FeCsI₃ (space group C2/c) by r2SCAN+U+rVV10 -> Curie Weiss temperature -51 K